monoclinic AsCuO₄Tl₂ (P2₁/c, No. 14) | DFT-r2SCAN | average electron effective mass 0.77 mₑ
tetragonal bismuth oxybromide (P4/nmm, No. 129) | r2SCAN+rVV10 | average electron effective mass 0.36 mₑ
cubic AlIrSrTi (F4̄3m, No. 216) | DFT-r2SCAN | average electron effective mass 0.37 mₑ
monoclinic Cs₂Hg₂PbTe₄ (C2/m, No. 12) | r2SCAN+rVV10 | average electron effective mass 0.38 mₑ
K3Sb (P63/mmc) | r2SCAN+rVV10 | average electron effective mass 0.18 mₑ
trigonal Ag₂LuTe₄Y (P3̄m1, No. 164), SL with (m, n) = (1, 1) | DFT (LDA) | average electron effective mass 0.51 mₑ
orthorhombic K₂P₂Sn (Ibam, No. 72) | r2SCAN+rVV10 | average electron effective mass 1.10 mₑ
trigonal Cl₇Nb₃Se (P3m1, No. 156) | r2SCAN+rVV10 | average electron effective mass 3.30 mₑ
rhombohedral FeC₄O₄·2H₂O (R3̄, No. 148) | r2SCAN+U+rVV10 | average electron effective mass 5.80 mₑ
orthorhombic BaClS (Immm, No. 71) | r2SCAN+rVV10 | average electron effective mass 0.68 mₑ
monoclinic ordered CaAl₀.₅Ga₀.₅AsO (Cm, No. 8) | DFT-PBEsol | average electron effective mass 0.29 mₑ
monoclinic ordered HfS₁.₅Se₀.₅ (P2₁/m, No. 11) | r2SCAN+D3(BJ) (remark: doubtful) | average electron effective mass 0.57 mₑ
monoclinic CsO₁₉P₅Ti₃ (Cm, No. 8) | DFT-r2SCAN | average electron effective mass 15.00 mₑ
tetragonal Cs₂H₅In (P4/mmm, No. 123), uniaxially strained by -1% along [110] | TASK | average electron effective mass 0.47 mₑ
monoclinic C₈H₁₂CdN₆O₄S₂ (P2₁/c, No. 14) | r2SCAN+rVV10 | average electron effective mass 3.80 mₑ
monoclinic LaN₃O₉ (P2₁/c, No. 14) | r2SCAN+rVV10 | average electron effective mass 4.50 mₑ